Computed values

[r²SCAN] NiPd₅Zn₄ (space group P4/mmm): largest spin magnetic moment in an atom-centered sphere = 0.91 μB
[r²SCAN] F₆Fr₂KPd (space group I4/mmm): largest spin magnetic moment in an atom-centered sphere = 0.61 μB
[r²SCAN] Ca₆CrN₅ (space group P6₃/mcm): largest spin magnetic moment in an atom-centered sphere = 0.77 μB
[r²SCAN] Ti9ZnAl2 (space group P4/mmm): largest spin magnetic moment in an atom-centered sphere = 0.56 μB, energy of the most stable non-altermagnetic spin configuration with respect to the most stable altermagnetic one = -3.2 meV per magnetic atom
[r2SCAN+U+rVV10] Cr₃O₈ (space group C2/m): largest spin magnetic moment in an atom-centered sphere = 1.63 μB
[r²SCAN] NpAs2 (space group P4/nmm): largest spin magnetic moment in an atom-centered sphere = 3.11 μB; vs experimental value: ordered moment 1.45 μB (single crystal, for Np, ferromagnetic phase below 18 K, moments along c, neutron diffraction)
[r²SCAN] Ca₂O₈Rh₃ (space group C2/m): largest spin magnetic moment in an atom-centered sphere = 0.46 μB
[r2SCAN+U] BaNiRuO6 (space group C2): largest spin magnetic moment in an atom-centered sphere = 0.96 μB
[r2SCAN+U] Yb2Ti(BO3)2 (space group C2/m): largest spin magnetic moment in an atom-centered sphere = 1.28 μB
[r²SCAN] BaCaCuF₇ (space group P2₁/c): largest spin magnetic moment in an atom-centered sphere = 1.21 μB, energy of the most stable non-altermagnetic spin configuration with respect to the most stable altermagnetic one = -2.3 meV per magnetic atom
[r²SCAN] Pd₆VZn (space group P4/mmm): largest spin magnetic moment in an atom-centered sphere = 1.28 μB
[r2SCAN+U] Li₂Ni₃O₁₄P₄ (space group P2₁/c): largest spin magnetic moment in an atom-centered sphere = 1.74 μB, avg. spin splitting (VBM − 1 eV to VBM) = 0.017 eV, splitting between spin-up and spin-down bands averaged over the bottom 1 eV of empty states = 0.009 eV, energy of the most stable non-altermagnetic spin configuration with respect to the most stable altermagnetic one = 0.9 meV per magnetic atom